* cubic AlP, point defect V_Al: r2SCAN with HSE06 band edges (remark: further charges may be stable) FWHM at 300 K of the luminescence from electron capture by a centre of charge 0 0.34 eV
* alpha-BeO, point defect Li_i: HSE06 (remark: further charges may be stable) luminescence band width at 300 K for capture of a hole by the defect with charge 0 1.26 eV
* HfSnS3 [Pnma, orthorhombic], point defect Sn_Hf: r2SCAN+rVV10 with HSE06 band edges luminescence band width at 300 K for capture of a hole by the defect with charge -1 0.37 eV
* ordered Mg0.5Zn0.5Se [I-42d, tetragonal], point defect Ni_Mg: r2SCAN+rVV10 with HSE06 band edges luminescence band width at 300 K for capture of a hole by the defect with charge -1 0.27 eV